First-principles data

formula & symmetry & theory & bulk modulus [GPa] \\
\hline
tetragonal ordered LaMg$_{0.5}$Zn$_{1.5}$Pd$_{2}$ & P$\bar{4}$m2 & DFT (r2SCAN) & 92 \\
Co4AuAl5 & P4/mmm & DFT (r2SCAN) & 170 \\
antiperovskite Nd$_{3}$AlC & - & DFT (r2SCAN) & 67 \\
Tl2SiS3 & P-1 & r2SCAN+rVV10 & 22 \\
cubic MgIrSb & F$\bar{4}$3m & hybrid DFT (HSE06) & 124 \\
tetragonal CuAuGe & P4/nmm & DFT (r2SCAN) & 113 \\
Ta3Mo4 & R-3m & DFT (r2SCAN) & 246 \\
orthorhombic CaZn$_{3}$Si & Imma & DFT (r2SCAN) & 69 \\
rhombohedral SrNb$_{2}$O$_{3}$(PO$_{4}$)$_{2}$ & R$\bar{3}$m & DFT (r2SCAN) & 93 \\
Mg5Be7As8 & C2/m & r2SCAN+rVV10 & 79 \\
tetragonal Sc$_{4}$Ag$_{3}$Ga & P4/mmm & DFT (r2SCAN) & 88 \\
Sc4Pt2Cu3 & P-3m1 & DFT (r2SCAN) & 105 \\
tetragonal LuSc$_{2}$ZnN & P4/mmm & HISS & 112 \\
orthorhombic TbCd$_{3}$ & Cmcm & DFT (r2SCAN) & 64 \\
Lu2ZrIn & P4/mmm & hybrid DFT (HSE06) & 68 \\
Fe5GaGe2 & I4/mmm & DFT (r2SCAN) & 134 \\